MgTi2C (space group P63/mmc) / GGA-PBEsol / calculated density 3.62 g cm⁻³ / energy relative to competing phases 31 meV per atom / total DOS at the Fermi energy 0.76 per eV per atom
Y4Zn5Si6 (space group Cmc21) / r²SCAN / number of electrons in occupied 4d states per Y atom 2.3 / occupied Y 4d band centre relative to EF -3.04 eV / number of electrons in occupied 3d states per Zn atom 9.9 / occupied Zn 3d band centre relative to EF -8.07 eV / number of electrons in occupied 3p states per Si atom 3.5 / occupied Si 3p band centre relative to EF -3.07 eV
Sr3Ga4O9 (space group P-1), Cl at the O position, site 2i at 0.3 0.64 0.91 / HSE / transition level (-/+) above Ev 3.73 eV / transition level (-/+) below Ec 0.96 eV
Th2H2TeS2 (space group R-3m) / r2SCAN+rVV10 / E_hull 47 meV per atom / cohesive energy 5.26 eV/atom / calculated density 7.20 g cm⁻³ / ΔEf with SOC -1.539 eV/atom
Mg3MnRh3 (space group R-3m) / r2SCAN + spin-orbit coupling / magnetic anisotropy energy density 0.24 MJ/m³ / magnetocrystalline anisotropy (MCA) 0.17 meV per magnetic atom
Sr2Zn(OH)6 (space group P21/c), conduction-band electrons / HSE06 + spin-orbit coupling / thermopower S with 1e+18 carriers/cm³ at 600 K -468 uV/K / thermopower S with 1e+19 carriers/cm³ at 600 K -273 uV/K / thermopower S with 1e+20 carriers/cm³ at 600 K -106 uV/K
MnSi2 (space group I4/mmm) / r²SCAN / elastic modulus c11 262 GPa / elastic modulus c12 133 GPa / elastic modulus c13 86.5 GPa / elastic modulus c33 466 GPa / elastic modulus c44 187 GPa / elastic modulus c66 156 GPa
LiGaSTe (space group Cc) / HSE / maximum phonon frequency at Γ (simulation cell) 362.6 cm^-1
Mn3MoO6 (space group R-3) / HSE / absorption edge at α = 10 μm⁻¹ 1.440 eV / refractive index at a wavelength of 193 nm 1.895 / optical extinction coefficient at a wavelength of 193 nm 0.832
SrNdCuS3(001) slab (space group Pnma), outermost layer Sr, subsurface S, from the bulk band edges / HSE (remark: 4f levels left out) / surface ionization potential (IP) 3.69 eV
Ba2BiSbS5 (space group Cmc21) / r2SCAN + spin-orbit coupling (remark: The undoped crystal's own electrons and holes change the coefficient by 10 μV/K or more up to 10²⁰ per cm³ at 300 K, up to 10²⁰ at 600 K and up to 10²⁰ at 900 K, and the second set's often at heavier doping and lower temperature too. Those values hang on the gap, and on giving electrons and holes the same relaxation time. r2SCAN can close a real gap. HSE06 gives these bands a gap of 0.22 eV) / undoped Seebeck coefficient at 300 K in the density-of-states scattering model -44 uV/K
PdCu2 (space group C2/m), at 8 GPa / PET-OMat-S (machine-learned potential) / volume 12.5 A^3/atom
CsSm(CO3)2 (space group C2/c), Zr at the Sm position, in the growth that favours it most / r2SCAN with HSE06 band edges / defect formation energy at the valence band maximum (q = +1) -2.34 eV / defect formation energy at the valence band maximum (q = 0) 1.96 eV / defect formation energy at the valence band maximum (q = -1) 8.04 eV
Y2Sc2Zr2BeB11(11-3) slab (space group Pm) / r²SCAN / surface energy 2.19 J/m^2
In2ZrN2 (space group R-3m) / rVV10 / volume 18.3 A^3/atom
SbPS4 (space group C2) / DD-r2SCANH with spin-orbit coupling / calculated bandgap energy 2.25 eV
FrFe2Cl6 (space group C2) / r2SCAN+U+rVV10 / net spin moment 0.00 μB/atom
MgCuGaTe3 (space group Cm) / PET-OMat-S+D3(BJ) (machine-learned potential) / G_VRH 17.41 GPa / Hill Young's modulus EH 46.57 GPa / Poisson's ratio (Voigt–Reuss–Hill average) 0.337 / longitudinal acoustic velocity (polycrystalline average) 3.701 km/s / transverse elastic wave velocity in the polycrystal 1.834 km/s / Debye characteristic temperature from elastic data 199.7 K
bulk 2H-WS2, H hopping between interstitial positions, -1 charge state / RPA+ on HSE06's orbitals (remark: r2SCAN's barrier changed by -0.10 eV from the smaller supercell to the larger, so it may not be converged in the cell's size; The program warned of gap_may_close; this method missed its lab check) / migration energy within the (0 0 1) plane 0.46 eV
AlGaP2 (space group Pmn21) / GGA-PBEsol / volume 20.3 A^3/atom
LaAuAl3(112) slab (space group I4mm), outermost layer Au, subsurface LaAl2 / r²SCAN / work function 3.87 eV
Ir2RhAl3 (space group P4/mmm), neutral Rh-site vacancy, 24-atom cell, from the pure elements / r2SCAN+SOC / ΔEf 2.22 eV
MnNi2Rh (space group P4/mmm) / r²SCAN / shear elastic modulus 82.5 GPa / Young's modulus 214 GPa / negative ratio of transverse to axial strain 0.30 / calculated density 9.42 g cm⁻³ / inverse volume compressibility 175 GPa / AU 1.8
HgZn2Te3 (space group Cc) / HSE06 with independent particles, at long wavelengths / zero-frequency IPA birefringence from the HSE06 band structure 0.031 / HSE06 independent-particle refractive index in the long-wavelength limit 2.82
Zr2Pt2GaSb (space group I-42d) / r²SCAN / hole–LO-phonon Fröhlich coupling αh 0.347 / Eb (hole polaron) 8.5 meV / hole-polaron mass m_pol 1.4 m_0 / mean LO phonon frequency ωLO 24 meV
CuAlAsO (space group P4/nmm) / r²SCAN / interband part of Im ε(ω) at a photon energy of 3 eV 13 / interband part of Im ε(ω) at a photon energy of 5 eV 7.5
Sr2ZnAs2 (space group Ibam) / r2SCAN+rVV10 and r2SCAN / electron Fröhlich coupling constant 1.13 / binding energy of the electron polaron 28 meV / electron polaron effective mass 0.74 m_0 / hole–LO-phonon Fröhlich coupling αh 1.03 / Eb (hole polaron) 25 meV / mean LO phonon frequency ωLO 24 meV
Ca2MnHfO6(001) slab (space group P21/c), outermost layer 2 O, subsurface MnHf, from the bulk band edges / r2SCAN+U / surface EA 4.00 eV
Pd3P2S8 (space group P-3m1) / r2SCAN+rVV10 / highest phonon frequency ω_max 749 cm^-1 / maximum ωLO(Γ) 749 cm^-1 / mean vibrational frequency 262 cm^-1 / Debye temp. (from avg. phonon frequency) 502 K / largest phonon DOS gap 220 cm^-1 / zero-point vibrational energy (ZPVE) 48.7 meV per atom
ZnSnTeO6 (space group P-31c) / r²SCAN / number of electrons in occupied 3d states per Zn atom 10 / occupied Zn 3d band center relative to the valence band maximum -4.03 eV / number of electrons in occupied 5s states per Sn atom 0.6 / occupied Sn 5s band center relative to the valence band maximum -6.37 eV / number of electrons in occupied 5p states per Sn atom 0.9 / occupied Sn 5p band center relative to the valence band maximum -3.88 eV
Mg2Ga2Se4S (space group P-3m1) / r2SCAN+rVV10 / shear elastic modulus 23.1 GPa / Young's modulus 58.4 GPa / negative ratio of transverse to axial strain 0.26 / calculated density 4.40 g cm⁻³ / inverse volume compressibility 38.6 GPa / AU 1.2
La2Ni5Cu12 (space group R-3m) / r²SCAN / number of electrons in occupied 3d states per Cu atom 9.7 / occupied Cu 3d band centre relative to EF -3.13 eV